SiGe3 [R3m] by DFT-LDA → formation energy 0.01 eV per atom
TaVCo2Si2 [#31] by r2SCAN meta-GGA → formation energy -0.60 eV per atom
Ti2GeC [#160] by LAK (remark: doubtful: it includes the strain energy of another functional's geometry) → formation energy -0.75 eV per atom
NdCF [#12] by rev-vdW-DF2 → formation energy -2.02 eV per atom
YbPtP [#187] by r2SCAN meta-GGA → formation energy -1.36 eV per atom
Si8Te7Se [#160] by r2SCAN+rVV10 → formation energy 0.22 eV per atom
YRh2In5 [#71] by r2SCAN meta-GGA → formation energy -0.46 eV per atom
SnHg2Se2Te [Imm2] by DFT (PBEsol) → formation energy -0.16 eV per atom
Gd2IrO5 [#84] by r2SCAN meta-GGA → formation energy -2.62 eV per atom
CuMgO2 [Cmme] by r2SCAN meta-GGA → formation energy -1.83 eV per atom
LaYAsTe [R3m] by r2SCAN+rVV10 → formation energy -1.84 eV per atom
Pd2TiO6 [#58] by r2SCAN meta-GGA → formation energy -1.38 eV per atom
CdHfN2 [#166] by RPA@r2SCAN → formation energy -0.88 eV per atom
Sr2HgSn [#123] by HSE06 hybrid DFT (remark: doubtful: it includes the strain energy of another functional's geometry) → formation energy -0.63 eV per atom
Sr6IrSb2 [#189] by r2SCAN+rVV10 → formation energy -0.74 eV per atom
KGaBr6 [P1] by r2SCAN+rVV10 → formation energy -0.98 eV per atom